At the r2SCAN level, Ru₃Ni₃Ca₂B₄ (space group Imm2) shows an E_form of -0.35 eV atom⁻¹. According to PET-OMat-S (machine-learned potential), MoTi (space group Pm3̄m) has an E_form of -0.03 eV atom⁻¹. According to PBE, PtOs₂Zr₃ (space group P3̄m1) has an E_form of -0.61 eV atom⁻¹. According to r2SCAN, Co₅Mg₂SiB₂ (space group P4/mbm) has an E_form of -0.28 eV atom⁻¹.